{"compound": "ScRh4In3", "space_group": "Pmmm", "method": "PET-OMat-S (machine-learned potential)", "cell volume V [Å³]": 134.9, "number of formula units Z": 1}
{"compound": "NaB6C", "space_group": "Amm2", "method": "r2SCAN", "unit cell volume [Å³]": 256.7, "number of formula units Z": 4}
{"compound": "Al₃B₂As₅", "space_group": "Imm2", "method": "r2SCAN+rVV10", "conventional cell volume (20 atoms) [Å³]": 376.4}
{"compound": "cubic perovskite SrCoO₃", "method": "r2SCAN", "cell volume V [Å³]": 55.00, "number of atoms in the cell": 5}
{"compound": "NbV₂As", "space_group": "Cmcm", "method": "PBEsol", "unit-cell volume (Z = 4) [Å³]": 235.1}
{"compound": "HfNbTi₂Si₄", "space_group": "Pmmm", "method": "PET-OMat-S (machine-learned potential)", "cell volume (Z = 1) [Å³]": 126.6}
{"compound": "Pd₄GaSn", "space_group": "Pnma", "method": "r2SCAN", "cell volume V [Å³]": 385.0, "number of formula units Z": 4, "volume per atom [Å³]": 16.04}
{"compound": "MgO", "space_group": "P6₃mc", "method": "MACE-MPA-0 (machine-learned potential)", "unit cell volume (Z = 4) [Å³]": 97.36}
{"compound": "Hf₂TiGeO₈", "space_group": "Cmmm", "method": "PBEsol", "volume of the conventional unit cell [Å³]": 267.1, "number of atoms in the cell": 24}
{"compound": "MgAg₂", "space_group": "Fd3̄m", "method": "LDA", "unit-cell volume [Å³]": 435.3, "number of atoms in the cell": 24}
{"compound": "RuRhAl2", "space_group": "P4/mmm", "method": "PBEsol", "volume of the conventional unit cell [Å³]": 52.47, "number of formula units Z": 1}
{"compound": "Ba₂AcNpO₆", "space_group": "P2₁/c", "method": "r2SCAN", "unit cell volume (Z = 2) [Å³]": 361.8}
{"compound": "Na6OTe2", "space_group": "P-3m1", "method": "r2SCAN", "unit cell volume [Å³]": 208.1, "number of atoms in the cell": 9}
{"compound": "ScAgCuGa", "space_group": "F4̄3m", "method": "r2SCAN+rVV10", "unit-cell volume (Z = 4) [Å³]": 253.6, "volume per atom [Å³]": 15.85}
{"compound": "WCo₂B₄", "space_group": "Immm", "method": "r2SCAN+rVV10", "volume of the conventional unit cell [Å³]": 113.2, "number of atoms in the cell": 14, "volume per atom [Å³]": 8.085}
{"compound": "CaMgBi", "space_group": "I4/mmm", "method": "BEEF-vdW", "unit cell volume [Å³]": 351.6, "number of atoms in the cell": 12}